Simulation summary

BaY2Se4 (Pnma) by r2SCAN+rVV10 => phonon entropy at 50 K 35.0 J/(mol K), phonon entropy at 100 K 105.0 J/(mol K), phonon entropy at 200 K 207.9 J/(mol K), phonon entropy at 298 K 273.7 J/(mol K), phonon entropy at 600 K 394.1 J/(mol K), phonon entropy at 1000 K 482.3 J/(mol K)
ordered Mg0.5Cd0.5Se (I-42d) by r2SCAN+rVV10 => phonon entropy at 50 K 12.6 J/(mol K), phonon entropy at 100 K 30.0 J/(mol K), phonon entropy at 200 K 56.8 J/(mol K), phonon entropy at 298 K 75.0 J/(mol K), phonon entropy at 600 K 108.8 J/(mol K), phonon entropy at 1000 K 134.0 J/(mol K)
MnFeB2 (Amm2) by r2SCAN => phonon entropy at 50 K 0.8 J/(mol K), phonon entropy at 100 K 8.0 J/(mol K), phonon entropy at 200 K 32.4 J/(mol K), phonon entropy at 298 K 57.2 J/(mol K), phonon entropy at 600 K 114.4 J/(mol K), phonon entropy at 1000 K 162.0 J/(mol K)
Na6MnO4 (P63mc) by r2SCAN+U => phonon entropy at 50 K 18 J/(mol K), phonon entropy at 100 K 75 J/(mol K), phonon entropy at 200 K 192 J/(mol K), phonon entropy at 298 K 284 J/(mol K), phonon entropy at 600 K 462 J/(mol K), phonon entropy at 1000 K 600 J/(mol K)